First-principles data

At the a symmetry test for piezoelectricity level, K2SnF6 (P42/mnm) shows a largest ratio of the squared effective piezoelectric coefficient e31,f to the absolute permittivity of 0.0 GPa, a hydrostatic piezoelectric charge coefficient of 0.0 pC/N, a largest shear component of the piezoelectric tensor d_ij of 0.0 pC/N and a maximum thickness-shear electromechanical coupling coefficient k² of 0.0 %.
According to a symmetry test for piezoelectricity, Na4Mg5Se5Cl4 (I4/mmm) has a largest ratio of the squared effective piezoelectric coefficient e31,f to the absolute permittivity of 0.0 GPa, a hydrostatic piezoelectric charge coefficient of 0.0 pC/N, a largest shear component of the piezoelectric tensor d_ij of 0.0 pC/N and a maximum thickness-shear electromechanical coupling coefficient k² of 0.0 %.